Task: estimate the r2SCAN + SOC result for rhombohedral Cu2MgCr4S8 [R-3m, no. 166].
Answer: magnetic anisotropy constant K -0.047 MJ/m³ and spin contribution to the magnetization 0.55 T

Task: estimate the DFT-r2SCAN result for orthorhombic Ag4Au3Ge [Immm, no. 71].
Answer: ratio of absorption cross-section to particle volume for a small sphere suspended in water at wavelengths of 400 to 700 nm 22 μm²/μm³ and ratio of absorption cross-section to particle volume for a small sphere suspended in water at wavelengths of 700 to 1350 nm 3.0 μm²/μm³

Q: What does DFT-r2SCAN give for beta-potassium hexafluoroaluminate [I4/m, no. 87]?
A: The K 3p orbital occupancy per atom is 6.0, the centroid of the occupied K 3p PDOS (E_VBM = 0) is -9.71 eV, the Al 3p orbital occupancy per atom is 0.5, the centroid of the occupied Al 3p PDOS (E_VBM = 0) is -2.58 eV, the F 2p orbital occupancy per atom is 5.8 and the centroid of the occupied F 2p PDOS (E_VBM = 0) is -1.28 eV.

Task: estimate the r2SCAN+rVV10 and PBEsol+U result for BaFe2Se3 [Pmc21].
Answer: C11 87.5 GPa, C12 34.2 GPa, C13 27.8 GPa, C22 61.8 GPa, C23 26.3 GPa and C33 49.5 GPa

Q: What does r2SCAN+rVV10 with HSE06 band edges give for OsAs2(101) on top of InGaAs2(100) [zincblende (110)]?
A: The valence band discontinuity ΔEv (positive if higher in OsAs2) is -0.14 eV and the conduction band discontinuity ΔEc (positive if higher in OsAs2) is 0.55 eV.

Q: What does DFT-r2SCAN give for rhombohedral Sr2Ti7O16 [R-3, no. 148]?
A: The energy spacing of the two uppermost valence bands is 0.00 eV.

Q: What does DFT-r2SCAN give for tetragonal ScGeTaO6 [P42nm, no. 102] (for T = 300 K)?
A: The frequency at 50% cumulative lattice thermal conductivity is 68 1/cm and the frequency at 90% cumulative lattice thermal conductivity is 228 1/cm.

Q: What does DFT-HSE06 give for monoclinic BiGaSnO5 [C2/c, no. 15]?
A: The computed band-gap energy is 3.16 eV.